With vdW-DF3-opt1, we obtain for W4Si3Ge5 (space group Imm2) a cell volume of 346.3 Å³ and a number of formula units Z of 2. With r2SCAN+D3(BJ), we obtain for NaAgSe (space group No. 216) a cell volume (12 atoms) of 268.4 Å³. Calculations on NiCo<sub>3</sub>GeSi<sub>3</sub> (space group No. 146) with N12 yield a cell volume (hexagonal axes) of 267.6 Å³, a number of atoms in the cell of 24 and a volume per atom of 11.15 Å³. With HSE06+D3, we obtain for BiAsSe<sub>3</sub> (space group No. 160) a cell volume (hexagonal axes, 15 atoms) of 386.9 Å³. With r2SCAN+rVV10, we obtain for HfTa<sub>2</sub>Te<sub>6</sub> (space group No. 12) a cell volume of 508.5 Å³ and a number of atoms in the cell of 18. Calculations on Hg<sub>4</sub>CdSeTe<sub>4</sub> (space group No. 160) with DFT (r2SCAN) yield a cell volume (hexagonal axes) of 1028 Å³, a number of formula units Z of 3 and a volume per atom of 34.25 Å³. With DFT (r2SCAN), we obtain for SrPbZr<sub>2</sub>Se<sub>6</sub> (space group No. 31) a cell volume of 531.4 Å³ and a number of atoms in the cell of 20. Calculations on TiPtAg (space group No. 129) with SG4 yield a cell volume (6 atoms) of 95.23 Å³ and a volume per atom of 15.87 Å³. Calculations on YTaSbO (space group No. 129) with SevenNet-l3i5 (machine-learned potential) yield a cell volume of 159.2 Å³ and a number of atoms in the cell of 8. With r2SCAN+U, we obtain for Co<sub>2</sub>As<sub>2</sub>O<sub>5</sub> (space group No. 2) a cell volume of 484.9 Å³ and a number of formula units Z of 4. Calculations on PtTe (space group P-6m2) with DFT-PBEsol yield a cell volume of 44.05 Å³ and a number of formula units Z of 1. With PET-OMat-S (machine-learned potential), we obtain for In<sub>3</sub>Ga<sub>2</sub>Al<sub>2</sub>P<sub>7</sub> (space group No. 160) a cell volume (hexagonal axes) of 972.7 Å³, a number of atoms in the cell of 42 and a volume per atom of 23.16 Å³. With r2SCAN+rVV10, we obtain for Fe2Si (space group P-3m1) a cell volume of 62.94 Å³ and a number of formula units Z of 2. With DFT (LDA), we obtain for AlIn<sub>3</sub>P<sub>3</sub>Sb (space group No. 6) a cell volume of 203.8 Å³, a number of formula units Z of 1 and a volume per atom of 25.48 Å³. With DFT-PBE, we obtain for YLuO<sub>3</sub> (space group No. 156) a cell volume of 66.83 Å³, a number of formula units Z of 1 and a volume per atom of 13.37 Å³. With B3LYP, we obtain for tetragonal triuranium silicide a cell volume of 345.9 Å³ and a number of formula units Z of 4. With r2SCAN+D3(BJ), we obtain for Ca<sub>2</sub>AsH (space group No. 129) a cell volume (8 atoms) of 155.5 Å³ and a volume per atom of 19.44 Å³. With DFT-PBEsol, we obtain for La<sub>3</sub>P<sub>2</sub>Se (space group No. 12) a cell volume (Z = 2) of 323.3 Å³. With rev-vdW-DF2, we obtain for MoSeTe (space group No. 156) a cell volume (Z = 4) of 274.0 Å³. With DFT (r2SCAN), we obtain for Hf<sub>2</sub>SiAs<sub>3</sub> (space group No. 115) a cell volume of 108.4 Å³ and a number of atoms in the cell of 6. Calculations on Ca<sub>16</sub>Ge<sub>15</sub>SiN<sub>32</sub> (space group No. 82) with r2SCANh yield a cell volume (128 atoms) of 1663 Å³. Calculations on Bi<sub>2</sub>FeGaO<sub>6</sub> (space group No. 7) with r2SCAN+U yield a cell volume (Z = 2) of 247.2 Å³. With r2SCAN+rVV10, we obtain for CuGaI<sub>4</sub> (space group No. 82) a cell volume of 422.6 Å³ and a number of atoms in the cell of 12. With BEEF-vdW, we obtain for TiGeSi (space group Imm2) a cell volume (Z = 2) of 91.22 Å³ and a volume per atom of 15.20 Å³. Calculations on TaNbN<sub>2</sub> (space group No. 25) with PET-MAD-S 1.6 (machine-learned potential) yield a cell volume (8 atoms) of 86.74 Å³. Calculations on Rb2WBr6 (space group Fm-3m) with DFT-PBEsol yield a cell volume of 1107 Å³, a number of atoms in the cell of 36 and a volume per atom of 30.74 Å³. Calculations on Pb<sub>2</sub>SbCl (space group No. 156) with DFT (r2SCAN) yield a cell volume of 147.1 Å³ and a number of atoms in the cell of 4. Calculations on Pb<sub>4</sub>SeTe<sub>3</sub> (space group No. 123) with MACE-MPA-0 (machine-learned potential) yield a cell volume (8 atoms) of 273.5 Å³. With DFT (r2SCAN), we obtain for Heusler ScPd<sub>2</sub>Al a cell volume (Z = 4) of 255.2 Å³ and a volume per atom of 15.95 Å³. Calculations on TiIrF<sub>5</sub> (space group No. 129) with r2SCAN+U yield a cell volume of 173.0 Å³ and a number of formula units Z of 2. With Stillinger-Weber (force field), we obtain for Cd<sub>6</sub>Te<sub>4</sub>SSe (space group No. 8) a cell volume of 749.2 Å³, a number of formula units Z of 2 and a volume per atom of 31.22 Å³. With rVV10, we obtain for zinc-blende boron antimonide a cell volume of 149.0 Å³ and a number of formula units Z of 4.